DFT results

Formula  Symmetry  System  Functional  Remark  Result
Sb4Te3Se3  Cm  holes  HSE06 with spin–orbit coupling  -  Seebeck coefficient at 600 K (doping 1e+18 per cm³) 60 μV/K; Seebeck coefficient at 600 K (doping 1e+19 per cm³) 192 μV/K; Seebeck coefficient at 600 K (doping 1e+20 per cm³) 167 μV/K; Seebeck coefficient at 600 K (doping 1e+21 per cm³) 50 μV/K
anti-Ruddlesden-Popper Sr₄Sb₂O  I4/mmm  conduction-band electrons  HSE06 with spin–orbit coupling  -  Seebeck coefficient at 600 K (doping 1e+18 per cm³) -429 μV/K; Seebeck coefficient at 600 K (doping 1e+19 per cm³) -237 μV/K; Seebeck coefficient at 600 K (doping 1e+20 per cm³) -89 μV/K
KLaGeS₄  P2₁  p-type carriers  r2SCAN with spin–orbit coupling  -  Seebeck coefficient at 600 K (doping 1e+18 per cm³) 642 μV/K; Seebeck coefficient at 600 K (doping 1e+19 per cm³) 444 μV/K; Seebeck coefficient at 600 K (doping 1e+20 per cm³) 246 μV/K; Seebeck coefficient at 600 K (doping 1e+21 per cm³) 60 μV/K
Sn₅TeS₄  C2/m  conduction-band electrons  HSE06 with spin–orbit coupling  -  Seebeck coefficient at 600 K (doping 1e+18 per cm³) -2 μV/K; Seebeck coefficient at 600 K (doping 1e+19 per cm³) -77 μV/K; Seebeck coefficient at 600 K (doping 1e+20 per cm³) -128 μV/K
PbS₂  Pa3̄  conduction-band electrons  HSE06 with spin–orbit coupling  -  Seebeck coefficient at 600 K (doping 1e+18 per cm³) -702 μV/K; Seebeck coefficient at 600 K (doping 1e+19 per cm³) -506 μV/K; Seebeck coefficient at 600 K (doping 1e+20 per cm³) -320 μV/K; Seebeck coefficient at 600 K (doping 1e+21 per cm³) -150 μV/K
MgZn3S4  I-42m  holes  r2SCAN with spin–orbit coupling  -  Seebeck coefficient at 600 K (doping 1e+18 per cm³) 710 μV/K; Seebeck coefficient at 600 K (doping 1e+19 per cm³) 512 μV/K; Seebeck coefficient at 600 K (doping 1e+20 per cm³) 316 μV/K; Seebeck coefficient at 600 K (doping 1e+21 per cm³) 139 μV/K
Cs₂LiNbS₄  P1̄  conduction-band electrons  HSE06 with spin–orbit coupling  -  Seebeck coefficient at 600 K (doping 1e+18 per cm³) -707 μV/K; Seebeck coefficient at 600 K (doping 1e+19 per cm³) -509 μV/K; Seebeck coefficient at 600 K (doping 1e+20 per cm³) -314 μV/K; Seebeck coefficient at 600 K (doping 1e+21 per cm³) -134 μV/K
LaYO₃  Ibca  conduction-band electrons  HSE06 with spin–orbit coupling  -  Seebeck coefficient at 600 K (doping 1e+18 per cm³) -512 μV/K; Seebeck coefficient at 600 K (doping 1e+19 per cm³) -316 μV/K; Seebeck coefficient at 600 K (doping 1e+20 per cm³) -139 μV/K; Seebeck coefficient at 600 K (doping 1e+21 per cm³) -39 μV/K
SbAsTe₃  C2/m  conduction-band electrons  HSE06 with spin–orbit coupling  -  Seebeck coefficient at 600 K (doping 1e+18 per cm³) -190 μV/K; Seebeck coefficient at 600 K (doping 1e+19 per cm³) -338 μV/K; Seebeck coefficient at 600 K (doping 1e+20 per cm³) -173 μV/K; Seebeck coefficient at 600 K (doping 1e+21 per cm³) -47 μV/K
SnGe₃Te₄  Pmn2₁  p-type carriers  HSE06 with spin–orbit coupling  -  Seebeck coefficient at 600 K (doping 1e+18 per cm³) 564 μV/K; Seebeck coefficient at 600 K (doping 1e+19 per cm³) 376 μV/K; Seebeck coefficient at 600 K (doping 1e+20 per cm³) 202 μV/K; Seebeck coefficient at 600 K (doping 1e+21 per cm³) 79 μV/K
AgZnVO₄  I4̄  p-type carriers  HSE06 with spin–orbit coupling  The holes are so heavy that they may hop rather than move in bands, which the calculation assumes  Seebeck coefficient at 600 K (doping 1e+18 per cm³) 871 μV/K; Seebeck coefficient at 600 K (doping 1e+19 per cm³) 673 μV/K; Seebeck coefficient at 600 K (doping 1e+20 per cm³) 474 μV/K; Seebeck coefficient at 600 K (doping 1e+21 per cm³) 274 μV/K
Sr₂YTaO₆  P2₁/c  p-type carriers  r2SCAN with spin–orbit coupling  The holes are so heavy that they may hop rather than move in bands, which the calculation assumes  Seebeck coefficient at 600 K (doping 1e+18 per cm³) 863 μV/K; Seebeck coefficient at 600 K (doping 1e+19 per cm³) 665 μV/K; Seebeck coefficient at 600 K (doping 1e+20 per cm³) 466 μV/K; Seebeck coefficient at 600 K (doping 1e+21 per cm³) 269 μV/K
AgCdInSe₃  Cm  p-type carriers  HSE06 with spin–orbit coupling  -  Seebeck coefficient at 600 K (doping 1e+18 per cm³) 606 μV/K; Seebeck coefficient at 600 K (doping 1e+19 per cm³) 410 μV/K; Seebeck coefficient at 600 K (doping 1e+20 per cm³) 216 μV/K; Seebeck coefficient at 600 K (doping 1e+21 per cm³) 56 μV/K
chalcopyrite AgInS₂  I4̄2d  conduction-band electrons  HSE06 with spin–orbit coupling  -  Seebeck coefficient at 600 K (doping 1e+18 per cm³) -357 μV/K; Seebeck coefficient at 600 K (doping 1e+19 per cm³) -174 μV/K; Seebeck coefficient at 600 K (doping 1e+20 per cm³) -55 μV/K
InAlN₂  Pmc2₁  conduction-band electrons  HSE06 with spin–orbit coupling  -  Seebeck coefficient at 600 K (doping 1e+18 per cm³) -390 μV/K; Seebeck coefficient at 600 K (doping 1e+19 per cm³) -202 μV/K; Seebeck coefficient at 600 K (doping 1e+20 per cm³) -65 μV/K
SbAsO₄  P2₁/m  conduction-band electrons  r2SCAN with spin–orbit coupling  -  Seebeck coefficient at 600 K (doping 1e+18 per cm³) -716 μV/K; Seebeck coefficient at 600 K (doping 1e+19 per cm³) -518 μV/K; Seebeck coefficient at 600 K (doping 1e+20 per cm³) -323 μV/K; Seebeck coefficient at 600 K (doping 1e+21 per cm³) -146 μV/K
Li₄Sr₃Si₂N₆  C2/m  p-type carriers  r2SCAN with spin–orbit coupling  -  Seebeck coefficient at 600 K (doping 1e+18 per cm³) 660 μV/K; Seebeck coefficient at 600 K (doping 1e+19 per cm³) 462 μV/K; Seebeck coefficient at 600 K (doping 1e+20 per cm³) 266 μV/K; Seebeck coefficient at 600 K (doping 1e+21 per cm³) 94 μV/K
BeZnSn₂As₄  I4̄2m  conduction-band electrons  HSE06 with spin–orbit coupling  -  Seebeck coefficient at 600 K (doping 1e+18 per cm³) -410 μV/K; Seebeck coefficient at 600 K (doping 1e+19 per cm³) -223 μV/K; Seebeck coefficient at 600 K (doping 1e+20 per cm³) -94 μV/K
Al₃BN₄  Cm  conduction-band electrons  r2SCAN with spin–orbit coupling  -  Seebeck coefficient at 600 K (doping 1e+18 per cm³) -519 μV/K; Seebeck coefficient at 600 K (doping 1e+19 per cm³) -324 μV/K; Seebeck coefficient at 600 K (doping 1e+20 per cm³) -161 μV/K; Seebeck coefficient at 600 K (doping 1e+21 per cm³) -77 μV/K
Mg5SeS4  I4/mmm  electrons  r2SCAN with spin–orbit coupling  -  Seebeck coefficient at 600 K (doping 1e+18 per cm³) -541 μV/K; Seebeck coefficient at 600 K (doping 1e+19 per cm³) -344 μV/K; Seebeck coefficient at 600 K (doping 1e+20 per cm³) -159 μV/K; Seebeck coefficient at 600 K (doping 1e+21 per cm³) -48 μV/K
HgIn₄As₄Se  R3m  p-type carriers  r2SCAN with spin–orbit coupling  The undoped crystal's own electrons and holes change the coefficient by 10 μV/K or more up to 10¹⁹ per cm³ at 300 K, up to 10¹⁹ at 600 K and up to 10²⁰ at 900 K, and the second set's often at heavier doping and lower temperature too. Those values, of which some even have their sign reversed, hang on the gap, and on giving electrons and holes the same relaxation time. r2SCAN can close a real gap  Seebeck coefficient at 600 K (doping 1e+18 per cm³) -67 μV/K; Seebeck coefficient at 600 K (doping 1e+19 per cm³) 94 μV/K; Seebeck coefficient at 600 K (doping 1e+20 per cm³) 163 μV/K; Seebeck coefficient at 600 K (doping 1e+21 per cm³) 81 μV/K
tetragonal Sr₂MgWO₆  -  p-type carriers  r2SCAN with spin–orbit coupling  -  Seebeck coefficient at 600 K (doping 1e+18 per cm³) 813 μV/K; Seebeck coefficient at 600 K (doping 1e+19 per cm³) 615 μV/K; Seebeck coefficient at 600 K (doping 1e+20 per cm³) 417 μV/K; Seebeck coefficient at 600 K (doping 1e+21 per cm³) 221 μV/K
Rb₂SrCr₂O₈  R3̄m  conduction-band electrons  r2SCAN with spin–orbit coupling  -  Seebeck coefficient at 600 K (doping 1e+18 per cm³) -795 μV/K; Seebeck coefficient at 600 K (doping 1e+19 per cm³) -596 μV/K; Seebeck coefficient at 600 K (doping 1e+20 per cm³) -398 μV/K; Seebeck coefficient at 600 K (doping 1e+21 per cm³) -200 μV/K
ScRhF₆  R3̄  conduction-band electrons  r2SCAN with spin–orbit coupling  -  Seebeck coefficient at 600 K (doping 1e+18 per cm³) -807 μV/K; Seebeck coefficient at 600 K (doping 1e+19 per cm³) -609 μV/K; Seebeck coefficient at 600 K (doping 1e+20 per cm³) -410 μV/K; Seebeck coefficient at 600 K (doping 1e+21 per cm³) -212 μV/K